Simulation summary

Formula; Space group; System; Theory; Remark; Result
orthorhombic TaNb2B4; Immm, no. 71; -; DFT (PBEsol); -; density of states within about 0.4 eV of the Fermi energy 0.290 states/eV per atom
rhombohedral Mn5Al8; R3m, no. 160; silicon substitutional on aluminum (Si_Al) (next to 8 Al and 3 Mn), sublattice concentration 1/16; r2SCAN meta-GGA; doubtful; "density of states within about 0.4 eV of the Fermi energy 0.535 states/eV per atom; spin polarisation in the vicinity of the Fermi level -22.38 %; net μ_spin per cell 15.6 Bohr magnetons; largest single-site spin moment (m_max) 2.631 Bohr magnetons"
La8Ir3RhAu3; R-3m; neutral La vacancy (6-fold site), 30-atom cell; BLYP; -; density of states within about 0.4 eV of the Fermi energy 0.601 states/eV per atom
hexagonal ScAuGa; P-6m2, no. 187; -; AM05; -; density of states within about 0.4 eV of the Fermi energy 0.519 states/eV per atom
trigonal Ti2Mo2S5Se3; P3m1, no. 156; +3.38% shear, axes [11-20] and [1-100]; r2SCAN+D3(BJ); -; "density of states within about 0.4 eV of the Fermi energy 0.234 states/eV per atom; energy relative to the unstrained structure 4.119 meV per atom; shear stress component 2.029 GPa"
orthorhombic HfFe5B2; Immm, no. 71; chlorine substitutional on boron (Cl_B), Cl doping level: 25%; r2SCAN meta-GGA; -; "density of states within about 0.4 eV of the Fermi energy 0.501 states/eV per atom; spin polarisation in the vicinity of the Fermi level -10.97 %; net μ_spin per cell 24.27 Bohr magnetons; largest single-site spin moment (m_max) 2.737 Bohr magnetons"
monoclinic VNbO4; P21/m, no. 11; +2.25% shear, axes [001] and [100]; AM05; -; "density of states within about 0.4 eV of the Fermi energy 0.351 states/eV per atom; spin polarisation in the vicinity of the Fermi level 64.50 %; largest single-site spin moment (m_max) 1.505 Bohr magnetons"
hexagonal LaYSc6; P-6m2, no. 187; zirconium substitutional on scandium (Zr_Sc) (site 2 of 2), Zr doping level: 5.56%; HLE17; -; density of states within about 0.4 eV of the Fermi energy 1.915 states/eV per atom
hexagonal Ti2PSb; P63/mmc, no. 194; -; DFT (PBEsol); -; density of states within about 0.4 eV of the Fermi energy 0.454 states/eV per atom
triclinic Cr2Hf2C3; P-1, no. 2; molybdenum substitutional on chromium (Mo_Cr), sublattice concentration 1/10; BEEF-vdW; -; density of states within about 0.4 eV of the Fermi energy 0.561 states/eV per atom
tetragonal V5Mo4; I4/mmm, no. 139; neutral nitrogen interstitial (N_i), 27 atoms per supercell; DFT-LDA; -; density of states within about 0.4 eV of the Fermi energy 0.776 states/eV per atom
α-Ti; P63/mmc; Sb substituting for Ti, 1 in 36; DFT (PBEsol); -; density of states within about 0.4 eV of the Fermi energy 1.280 states/eV per atom
MgMnAu14; P4/mmm; neutral O interstitial, 32-atom cell; DFT (PBEsol); -; "density of states within about 0.4 eV of the Fermi energy 0.324 states/eV per atom; spin polarisation in the vicinity of the Fermi level -12.42 %"
hexagonal ScHfPt4Al2; P-6m2, no. 187; -; DFT (PBEsol); -; density of states within about 0.4 eV of the Fermi energy 0.488 states/eV per atom
tetragonal LuAg2In; I4/mmm, no. 139; -; LDA (VWN); -; density of states within about 0.4 eV of the Fermi energy 0.344 states/eV per atom
cubic Pd3Sb2S2; I213, no. 199; -; vdW-DF; -; density of states within about 0.4 eV of the Fermi energy 0.282 states/eV per atom
Nb2MnSi2; P4/mbm; Al substituting for Si, 1 in 12; HSE06 hybrid DFT; not the ground state; "density of states within about 0.4 eV of the Fermi energy 0.295 states/eV per atom; spin polarisation in the vicinity of the Fermi level 51.03 %; net μ_spin per cell 18.39 Bohr magnetons; largest single-site spin moment (m_max) 3.933 Bohr magnetons"
Mg2Sc2Ag3Zn; P-4m2; neutral Sc vacancy, 32-atom cell; r2SCAN meta-GGA; -; density of states within about 0.4 eV of the Fermi energy 0.575 states/eV per atom
monoclinic WTi2SiC4; Pm, no. 6; germanium substitutional on carbon (Ge_C) (next to 1 Si, 2 Ti and 1 W), sublattice concentration 1/16; r2SCAN meta-GGA; -; density of states within about 0.4 eV of the Fermi energy 0.333 states/eV per atom
monoclinic Fe3Co3Pt2Ni2; Pm, no. 6; iridium substitutional on platinum (Ir_Pt) (14-fold site), sublattice concentration 1/6; DFT-LDA; -; "density of states within about 0.4 eV of the Fermi energy 1.082 states/eV per atom; spin polarisation in the vicinity of the Fermi level -35.08 %; net μ_spin per cell 45.19 Bohr magnetons; largest single-site spin moment (m_max) 2.738 Bohr magnetons"
hexagonal Y5Ge3C; P63/mcm, no. 193; arsenic substitutional on germanium (As_Ge), sublattice concentration 1/12; DFT-LDA; -; density of states within about 0.4 eV of the Fermi energy 0.543 states/eV per atom
Hf2Co3Al; P63/mmc; -; AM05; -; density of states within about 0.4 eV of the Fermi energy 0.921 states/eV per atom
orthorhombic NbRhNi2; Pmmn, no. 59; palladium substitutional on rhodium (Pd_Rh), sublattice concentration 1/8; HSEsol; -; density of states within about 0.4 eV of the Fermi energy 0.376 states/eV per atom
tetragonal Co2Pt8ZnCd; I4/mmm, no. 139; at p = 15 GPa; r2SCAN meta-GGA; -; "density of states within about 0.4 eV of the Fermi energy 0.622 states/eV per atom; spin polarisation in the vicinity of the Fermi level -31.73 %; largest single-site spin moment (m_max) 2.190 Bohr magnetons"
Cu3Zn; C2/m; -; DFT-LDA; -; density of states within about 0.4 eV of the Fermi energy 0.263 states/eV per atom
B2 CoSi; -; cadmium substitutional on cobalt (Cd_Co), sublattice concentration 1/16; DFT (PBEsol); -; "density of states within about 0.4 eV of the Fermi energy 0.710 states/eV per atom; spin polarisation in the vicinity of the Fermi level -24.71 %; net μ_spin per cell 5.38 Bohr magnetons; largest single-site spin moment (m_max) 0.573 Bohr magnetons"
SrLaIr4Ge4; P4/mmm; Si substituting for Ge (site 1 of 2), 1 in 16; DFT (PBEsol); -; density of states within about 0.4 eV of the Fermi energy 0.377 states/eV per atom
tetragonal Ca8Pd3Au; P422, no. 89; -; HSE06 hybrid DFT; -; density of states within about 0.4 eV of the Fermi energy 0.507 states/eV per atom
orthorhombic Ni2Pd2Si; Cmmm, no. 65; 3/3 superlattice; WC; -; density of states within about 0.4 eV of the Fermi energy 0.814 states/eV per atom
orthorhombic YNiPtB2C; Cmmm, no. 65; 2/2 superlattice; HISS+SOC; -; density of states within about 0.4 eV of the Fermi energy 0.288 states/eV per atom
trigonal HfZrS3Te; P-3m1, no. 164; neutral zirconium vacancy (V_Zr), 36 atoms per supercell; HSE06+D3(BJ); -; density of states within about 0.4 eV of the Fermi energy 0.093 states/eV per atom
hexagonal V2WB6; P6/mmm, no. 191; molybdenum substitutional on vanadium (Mo_V), sublattice concentration 1/6; r2SCAN-L; -; density of states within about 0.4 eV of the Fermi energy 0.478 states/eV per atom